Crystal, Symmetry, System, Theory, Remark, Result
Rh2O3 (rhodium oxide), Pbcn, "Rh self-interstitial (Rh_i), at the chemical potential limit most favorable to the defect", r2SCAN with HSE06 band edges, -, "E_f(q = +1, EF = E_VBM) 4.79 eV; E_f(q = 0, EF = E_VBM) 6.60 eV; E_f(q = -1, EF = E_VBM) 9.20 eV"
ordered Cs0.5Rb0.375Na0.125H, R-3m, -, r2SCAN+rVV10, -, nearest-neighbour Na–H distance 2.78 Å; nearest-neighbour Rb–H distance 2.93 Å; nearest-neighbour Cs–H distance 3.07 Å
intermetallic PtAu2In6, Immm, -, DFT (r2SCAN), -, reflectance at 450 nm 73 %; reflectance at 550 nm 57 %; reflectance at 633 nm 55 %; reflectance at 650 nm 58 %
Ca3LaSe4 (calcium lanthanum selenide), Cmmm, -2.25% [010] uniaxial strain, DFT (r2SCAN), -, maximum first-shell La–neighbour separation r_max 3.038 Å; average transverse strain 0.276 %
ErPdSb, F-43m, -, DFT (r2SCAN), -, single-crystal elastic constant C11 160 GPa; single-crystal elastic constant C12 71.1 GPa; single-crystal elastic constant C44 54.2 GPa
Ni(OH)Cl, R3m, -, hybrid DFT (HSE06), -, calculated Eg (direct) 4.81 eV
Ba3GaAs3 (barium gallium arsenide), Pnma, -, r2SCAN+rVV10, -, hole effective mass along the c axis 0.92 m0; effective mass of holes in the a direction 1.4 m0; effective mass of holes in the b direction 4.3 m0
Ti4SnC3 (titanium tin carbide), P63/mmc, -, DFT (r2SCAN), -, perceptual lightness L* 77; redness (a*) 1; CIE b* 6; CIELAB chroma C* 6
Hf3BN5, P4/ncc, -, DFT (r2SCAN), -, net magnetization 0.0 μB per atom
SnP2O3Cl8, P-1, -, r2SCAN+rVV10, -, Vzz at the Sn nucleus 6.63 ×10²¹ V/m²; quadrupole asymmetry parameter for tin 0.38
SrNi9P5 (strontium nickel phosphide), P63/mmc, -, DFT (r2SCAN), -, interband part of Im ε(ω) at a photon energy of 0.5 eV 55; interband part of Im ε(ω) at a photon energy of 0.75 eV 31; interband part of Im ε(ω) at a photon energy of 1 eV 22; interband part of Im ε(ω) at a photon energy of 1.25 eV 19; interband part of Im ε(ω) at a photon energy of 1.5 eV 21; interband part of Im ε(ω) at a photon energy of 2 eV 20
ordered Cd0.75Zn0.25S, Pm, "neutral vacancy on the Cd sublattice (V_Cd) (site 6 of 6), 32-atom supercell, referenced to the pure elements", TM, doubtful: it includes the strain energy of another functional's geometry, E_form 3.8 eV
SrGeTeO6, P312, Cr-for-Te substitution (Cr_Te), r2SCAN with HSE06 band edges, further charges may be stable, number of unpaired electrons (q = +1) 1; number of unpaired electrons (q = 0) 0.00; number of unpaired electrons (q = -1) 1; number of unpaired electrons (q = -2) 2
NdZn2, Imma, "(101) surface, ending in 2 Zn over 2 Zn", DFT (r2SCAN), -, electron work function 3.8 eV
Cs4PbGe3Br12, Im-3m, -, r2SCAN+rVV10, -, Vzz at the Cs nucleus 1.19 ×10²¹ V/m²; quadrupole asymmetry parameter for cesium 0.00; abs(CQ) for Cs 0.099 MHz; highest ν_NQR(Cs) 0.021 MHz; Vzz at the Pb nucleus 0.00 ×10²¹ V/m²; Vzz at the Ge nucleus -1.95 ×10²¹ V/m²
CsYbTe4 (cesium ytterbium telluride), P4/nbm, -, r2SCAN+rVV10, -, single-crystal elastic constant C11 56.1 GPa; single-crystal elastic constant C12 27.6 GPa; single-crystal elastic constant C13 14.1 GPa; single-crystal elastic constant C33 44.1 GPa; single-crystal elastic constant C44 12.4 GPa; single-crystal elastic constant C66 37.5 GPa
a-Ge0.56Ti0.44O2, -, -, r2SCAN+rVV10, a learned potential made the glass; this method failed its lab check; its conductivities tend to be low, κ at 300 K in the Allen-Feldman model 0.783 W/m-K; heat diffusivity at 300 K 0.362 mm²/s
ordered PtGe0.5Si0.5, Fm-3m, fixed Ru2GeSi cell, MS2, -, calculated energy gap 0.0 eV
ordered K0.5Rb1.5LiBi, Pm, -, hybrid DFT (HSE06), -, highest Γ-point phonon frequency of the simulation cell 413.7 cm-1; enthalpy of mixing ΔH_mix from the Cmcm end members Rb2LiBi and K2LiBi 2.222 meV per atom
Tl2LaTbSe4 (thallium lanthanum terbium selenide), P2/m, -, r2SCAN+rVV10, -, E(VB) − E(VB−1) 0.72 eV
intermetallic SrMnHgGa2, P4/mmm, -, vdW-DF, -, DOS within ~0.2 eV of EF 0.383 states/eV per atom; near-EF spin polarization -12.89 %; largest atomic spin magnetic moment 1.523 μB
AcS (actinium sulfide), Fm-3m, -, r2SCAN+rVV10, -, atomic volume 28 Å³ per atom
CoIrTe4 (cobalt iridium telluride), P2/m, -, r2SCAN+rVV10, -, maximum ρλ over the transport axes 29.3 ×10⁻¹⁶ Ω m²
Hf3Si2 (hafnium silicide), P4/mbm, "(100) face, outermost layer Hf, subsurface Si", DFT (r2SCAN), -, electron work function 3.4 eV
Pd3Ge2 (palladium germanide), Cmcm, -, DFT (r2SCAN), -, E_form -0.4 eV per atom
intermetallic ZrTaNb, Imma, -, DFT (r2SCAN), -, E_form 0.1 eV per atom
intermetallic Sc4MgNi, F-43m, -, DFT (r2SCAN), -, "normalized volume derivative of the magnetic moment, (V/M)(dM/dV) 0.81; bulk modulus of elasticity 66.1 GPa"
intermetallic Zn7Ga5, C2/m, -, DFT (r2SCAN), -, average Zn Bader charge 0.04 e; average Ga Bader charge -0.06 e
Cu2O3, R-3c, -, r2SCAN and PBEsol+U, -, frequency of the most intense IR-active phonon 497 cm-1; integrated molar absorption coefficient of the strongest IR band 1676 km/mol; total infrared intensity 3358 km/mol; highest LO frequency of the IR-active modes 529 cm-1
CsScP2Se3S4, C2, -, r2SCAN+rVV10 shifted to the HSE06 gap, -, calculated absorption edge offset above Eg 0.10 eV; direct-transition absorption onset at α = 10 × 10⁴ cm⁻¹ 3.36 eV; α_direct at λ = 589 nm 0.00 per μm; ideal PCE at 0.5 μm absorber thickness (direct transitions only) 6.9 %
SiGe13, I-4m2, -, hybrid DFT (HSE06), -, calculated energy gap 0.8 eV
Ag (111)–BaO-terminated BaTiO3 (001) interface, -, -, r2SCAN+rVV10, this method failed a lab check: a work of adhesion's change between two substrates, separation work 0.60 J m⁻²; Wad (capped at 2γ_metal) 0.60 J m⁻²; contact angle 121 degrees